DFT results

Compound  Symmetry  Case  Functional  Remark  Result
Sr3GeO5  P4/ncc  N on O's site, site 16g at 0.16 0.58 0.4  r2SCAN with HSE06 band edges  -  ZPL position for electron capture by a center of charge 0 3.15 eV; relaxation energy for electron capture in charge state 0 1.02 eV; average phonon energy for electron capture in charge state 0 54 meV; Huang–Rhys factor S (lower bound, electron capture, q = 0) 19.1; PL peak position for radiative electron capture by the 0 charge state 2.13 eV
Na2UO2(P2O7)  Pna21  Na vacancy, site 4a at 0.03 0.02 0  r2SCAN with HSE06 band edges  further charges may be stable  ZPL position for electron capture by a center of charge 0 2.77 eV; relaxation energy for electron capture in charge state 0 1.10 eV; average phonon energy for electron capture in charge state 0 87 meV; Huang–Rhys factor S (lower bound, electron capture, q = 0) 12.7; classical CC-diagram barrier to nonradiative electron trapping by a defect of charge 0 0.63 eV; PL peak position for radiative electron capture by the 0 charge state 1.66 eV
Bi2O2(TeO3)  Aem2  Te vacancy  r2SCAN+rVV10 with HSE06 band edges  further charges may be stable  zero-phonon transition energy for hole capture by the q = -2 defect 1.60 eV; reorganization energy for hole capture by the q = -2 defect 0.82 eV; mean phonon energy E_ph for capture of a hole by the -2 charge state 47 meV; lower limit on the Huang–Rhys factor for hole capture by a center of charge -2 17.3; classical activation barrier to radiationless hole capture at a centre of charge -2 0.19 eV; PL band maximum ħω_max for radiative capture of a VBM hole in charge state -2 0.78 eV
clinopyroxene zinc metasilicate  -  point defect F_O, Wyckoff site 8f, x = 0.12, y = 0.26, z = 0.13  r2SCAN with HSE06 band edges  -  zero-phonon transition energy for hole capture by the q = 0 defect 4.49 eV; reorganization energy for hole capture by the q = 0 defect 1.45 eV; mean phonon energy E_ph for capture of a hole by the 0 charge state 58 meV; lower limit on the Huang–Rhys factor for hole capture by a center of charge 0 25.2; classical activation barrier to radiationless hole capture at a centre of charge 0 1.58 eV; PL band maximum ħω_max for radiative capture of a VBM hole in charge state 0 3.03 eV
CdYCsSe3  #63  point defect F_Se, Wyckoff site 8f, x = 0, y = 0.38, z = 0.54  r2SCAN+rVV10 with HSE06 band edges  further charges may be stable  zero-phonon transition energy for hole capture by the q = -1 defect 1.94 eV; reorganization energy for hole capture by the q = -1 defect 0.81 eV; mean phonon energy E_ph for capture of a hole by the -1 charge state 20 meV; lower limit on the Huang–Rhys factor for hole capture by a center of charge -1 40.7; classical activation barrier to radiationless hole capture at a centre of charge -1 0.40 eV; PL band maximum ħω_max for radiative capture of a VBM hole in charge state -1 1.14 eV
bixbyite indium(III) oxide  #206  point defect Co_In, 8a position with (x, y, z) = (0, 0, 0)  r2SCAN with HSE06 band edges  further charges may be stable  zero-phonon transition energy for hole capture by the q = 0 defect 1.48 eV; reorganization energy for hole capture by the q = 0 defect 0.40 eV; mean phonon energy E_ph for capture of a hole by the 0 charge state 66 meV; lower limit on the Huang–Rhys factor for hole capture by a center of charge 0 6.1; classical activation barrier to radiationless hole capture at a centre of charge 0 0.72 eV; PL band maximum ħω_max for radiative capture of a VBM hole in charge state 0 1.08 eV
ternary skutterudite Ge3Ir2S3  R-3  Ir vacancy, site 18f at 0.0 0.5 0.75  r2SCAN with HSE06 band edges  further charges may be stable  zero-phonon transition energy for hole capture by the q = -2 defect 0.85 eV; reorganization energy for hole capture by the q = -2 defect 0.20 eV; mean phonon energy E_ph for capture of a hole by the -2 charge state 21 meV; lower limit on the Huang–Rhys factor for hole capture by a center of charge -2 9.5; classical activation barrier to radiationless hole capture at a centre of charge -2 0.52 eV; PL band maximum ħω_max for radiative capture of a VBM hole in charge state -2 0.65 eV
monoclinic GaAlO3  C2/m  interstitial Al  r2SCAN with HSE06 band edges  further charges may be stable  zero-phonon transition energy for hole capture by the q = +1 defect 3.64 eV; reorganization energy for hole capture by the q = +1 defect 1.25 eV; mean phonon energy E_ph for capture of a hole by the +1 charge state 78 meV; lower limit on the Huang–Rhys factor for hole capture by a center of charge +1 16.0; classical activation barrier to radiationless hole capture at a centre of charge +1 1.15 eV; PL band maximum ħω_max for radiative capture of a VBM hole in charge state +1 2.40 eV